When Mo1 N2 Zn1 in P63mc, No. 186 is calculated with r2SCAN meta-GGA, the volume of the conventional unit cell (Z = 2) is 83.76 Å³ and the volume per atom is 10.47 Å³.
When La3 Sb4 Sr1 in Cmmm, No. 65 is calculated with r²SCAN+rVV10, the unit-cell volume is 566.2 Å³, the number of atoms in the cell is 16 and the volume per atom is 35.39 Å³.
We ran r²SCAN+rVV10 on Cu2 Ga2 Se1 Te3 in C2, No. 5 and found that its unit cell volume (16 atoms) is 408.6 Å³ and its volume per atom is 25.54 Å³.
When Cd1 Fe1 Mg1 O4 in C2/c, No. 15 is calculated with r²SCAN+U, the unit cell volume (Z = 4) is 326.2 Å³.
We ran r2SCAN meta-GGA on Cs2 O11 Pb2 Si4 in P-1, No. 2 and found that its unit cell volume (Z = 1) is 337.8 Å³.
We ran HSE12s on Ni2 Sn1 Y2 in Immm, No. 71 and found that its cell volume V is 197.0 Å³ and its number of atoms in the cell is 10.
We ran WC on Al1 Fe2 Si1 in Fm-3m, No. 225 and found that its unit cell volume (16 atoms) is 173.4 Å³.
When stibiocolumbite (NbSbO4) is calculated with revPBE, the volume of the unit cell (24 atoms) is 354.0 Å³.
We ran r2SCAN meta-GGA on Ir2 Li5 Sc1 in I-42d, No. 122 and found that its cell volume (Z = 4) is 462.7 Å³ and its volume per atom is 14.46 Å³.
We ran r2SCAN meta-GGA on Rh2TaGa in I4/mmm and found that its cell volume is 117.3 Å³ and its number of atoms in the cell is 8.
We ran DFT (PBEsol) on In3 O6 Sc1 in R3, No. 146 and found that its unit cell volume (hexagonal axes, Z = 3) is 374.9 Å³.
When Ti3NbC2N2 in R-3m is calculated with r2SCAN meta-GGA, the volume of the conventional unit cell (hexagonal axes) is 242.6 Å³ and the number of formula units Z is 3.
We ran DFT-LDA on Ba1 Ir1 Rh1 Sn2 in I-4m2, No. 119 and found that its cell volume V (10 atoms) is 228.0 Å³.
We ran DFT (PBE) on C4 Hf4 O1 Zr1 in R3m, No. 160 and found that its unit cell volume (hexagonal axes) is 377.0 Å³ and its number of atoms in the cell is 30.
When Ag1 O3 Te1 in P21/m, No. 11 is calculated with HSEsol, the unit cell volume (20 atoms) is 268.9 Å³.
We ran HSE06 hybrid DFT on Ba1 La2 O10 Sn3 in P4/mmm, No. 123 and found that its unit cell volume is 236.8 Å³ and its number of atoms in the cell is 16.